First-principles data

SrMgCoGa2 (space group P4/mmm) by DFT (r2SCAN) (remark: doubtful; another spin order may be lower) -> total magnetic moment 1.09 μB/formula unit
TaMnPtRh (space group I-4m2) by DFT (r2SCAN) -> net moment 0.00 μB/formula unit
monoclinic KNaHgTe2 (space group P2/m, no. 10) by DFT (r2SCAN) -> magnetic moment 0.00 μB/formula unit
rhombohedral AlSiSe (space group R-3m, no. 166) by r2SCAN+rVV10 -> net moment per formula unit 0.00 μB
rhombohedral Th2GeN2Te2 (space group R-3m, no. 166) by r2SCAN+rVV10 -> net moment per formula unit 0.00 μB
trigonal Zn3PrBi2 (space group P-3m1, no. 164) by hybrid DFT (HSE06) (remark: another spin order may be lower) -> total spin moment 2.09 μB per formula unit
SrZn4Al (space group Cmmm) by DFT-PBEsol -> net moment per formula unit 0.00 μB
rhombohedral K2ZrSb2O6 (space group R-3m, no. 166) by DFT (r2SCAN) -> total magnetic moment 0.00 μB/formula unit